La₅NS₄ (R-3m, rhombohedral); r2SCAN (remark: metallic, and in good metals electrons carry most of the heat); ratio of bulk to shear moduli (K/G): 2.03; longitudinal acoustic velocity: 5.10 km/s; sound velocity v_T (shear mode): 2.78 km/s; average sound velocity: 3.10 km/s; θ_D: 320 K; minimum lattice thermal conductivity: 0.71 W m-1 K-1
potassium lead vanadium oxide KPbVO₅ (C2/c, monoclinic); r2SCAN; average net Bader charge per K atom: 0.87 e; average net Bader charge per Pb atom: 2.22 e; average net Bader charge per V atom: 2.27 e; average net Bader charge per O atom: -1.07 e